First-principles data

Formula & Space group & Functional & Remark & Result \\
\hline
NScTi$_{2}$ & #65 & r2SCAN meta-GGA & - & E$_{hull}$ 77 meV per atom; cohesion energy 5.57 eV/atom; DOS at E$_{F}$ 0.88 per eV per atom; γ$_{band}$ 8.24 mJ/(mol K²); D$_{calc}$ 4.25 g/cm³ \\
Cu$_{2}$Ni$_{6}$Pt & #12 & r2SCAN meta-GGA & - & E$_{hull}$ 60 meV per atom; cohesion energy 4.60 eV/atom; DOS at E$_{F}$ 0.99 per eV per atom; γ$_{band}$ 20.97 mJ/(mol K²); D$_{calc}$ 10.99 g/cm³; SOC-corrected formation energy 0.001 eV/atom \\
LaFe2SiC & Cmcm & r2SCAN meta-GGA & - & E$_{hull}$ 82 meV per atom; cohesion energy 5.40 eV/atom; DOS at E$_{F}$ 0.39 per eV per atom; γ$_{band}$ 4.60 mJ/(mol K²); D$_{calc}$ 6.40 g/cm³ \\
PtAlTeO6 & P42nm & r2SCAN meta-GGA & - & E$_{hull}$ 127 meV per atom; cohesion energy 4.62 eV/atom; DOS at E$_{F}$ 0.26 per eV per atom; γ$_{band}$ 5.49 mJ/(mol K²); D$_{calc}$ 7.55 g/cm³; SOC-corrected formation energy -1.450 eV/atom \\
Ga$_{2}$MnNi & #123 & r2SCAN meta-GGA & - & E$_{hull}$ 62 meV per atom; cohesion energy 3.68 eV/atom; DOS at E$_{F}$ 0.44 per eV per atom; γ$_{band}$ 4.16 mJ/(mol K²); D$_{calc}$ 8.14 g/cm³ \\
Zr2Ni2Sb & P4/mbm & r2SCAN meta-GGA & - & E$_{hull}$ 42 meV per atom; cohesion energy 5.25 eV/atom; DOS at E$_{F}$ 0.41 per eV per atom; γ$_{band}$ 4.80 mJ/(mol K²); D$_{calc}$ 8.16 g/cm³; SOC-corrected formation energy -0.601 eV/atom \\
NiRhZn$_{2}$ & #123 & r2SCAN meta-GGA & - & E$_{hull}$ 0.0 meV per atom; cohesion energy 3.63 eV/atom; DOS at E$_{F}$ 0.30 per eV per atom; γ$_{band}$ 2.84 mJ/(mol K²); D$_{calc}$ 9.70 g/cm³ \\
KO$_{7}$Pu$_{2}$ & #65 & r2SCAN meta-GGA & - & E$_{hull}$ 160 meV per atom; cohesion energy 5.09 eV/atom; DOS at E$_{F}$ 0.25 per eV per atom; γ$_{band}$ 6.0 mJ/(mol K²); D$_{calc}$ 6.42 g/cm³; SOC-corrected formation energy -2.464 eV/atom \\
ZrZn11Al & C2/m & r2SCAN meta-GGA & - & E$_{hull}$ 20 meV per atom; cohesion energy 2.09 eV/atom; DOS at E$_{F}$ 0.24 per eV per atom; γ$_{band}$ 7.3 mJ/(mol K²); D$_{calc}$ 7.26 g/cm³ \\
ScCr6Si6 & P6/mmm & r2SCAN meta-GGA & - & E$_{hull}$ 74 meV per atom; cohesion energy 4.34 eV/atom; DOS at E$_{F}$ 0.54 per eV per atom; γ$_{band}$ 16.5 mJ/(mol K²); D$_{calc}$ 5.23 g/cm³ \\
Ca$_{3}$NSn & #221 & r2SCAN meta-GGA & - & E$_{hull}$ 0.0 meV per atom; cohesion energy 3.81 eV/atom; DOS at E$_{F}$ 0.60 per eV per atom; γ$_{band}$ 7.10 mJ/(mol K²); D$_{calc}$ 3.60 g/cm³; SOC-corrected formation energy -0.950 eV/atom \\
Al$_{4}$CoIr$_{5}$ & #123 & r2SCAN meta-GGA & - & E$_{hull}$ 24 meV per atom; cohesion energy 6.28 eV/atom; DOS at E$_{F}$ 0.25 per eV per atom; γ$_{band}$ 6.0 mJ/(mol K²); D$_{calc}$ 14.04 g/cm³; SOC-corrected formation energy -0.781 eV/atom \\
Ba$_{2}$GeNi$_{2}$ & #166 & r²SCAN+rVV10 & - & E$_{hull}$ 95 meV per atom; cohesion energy 3.97 eV/atom; DOS at E$_{F}$ 0.58 per eV per atom; γ$_{band}$ 6.85 mJ/(mol K²); D$_{calc}$ 5.65 g/cm³ \\
Ge$_{2}$Pt$_{2}$Sm & #129 & r2SCAN meta-GGA & 4f levels left out & E$_{hull}$ 13 meV per atom; DOS at E$_{F}$ 0.49 per eV per atom; γ$_{band}$ 5.75 mJ/(mol K²); D$_{calc}$ 12.17 g/cm³; SOC-corrected formation energy -0.958 eV/atom \\
Cl$_{6}$Cu$_{2}$NaPb & #1 & r²SCAN+U+rVV10 & - & E$_{hull}$ 41 meV per atom; DOS at E$_{F}$ 0.13 per eV per atom; γ$_{band}$ 3.1 mJ/(mol K²); D$_{calc}$ 4.23 g/cm³; SOC-corrected formation energy -1.132 eV/atom \\
Au$_{4}$Ba$_{2}$GaGe$_{3}$ & #115 & r2SCAN meta-GGA & - & E$_{hull}$ 6 meV per atom; cohesion energy 3.78 eV/atom; DOS at E$_{F}$ 0.43 per eV per atom; γ$_{band}$ 10.0 mJ/(mol K²); D$_{calc}$ 9.88 g/cm³; SOC-corrected formation energy -0.572 eV/atom \\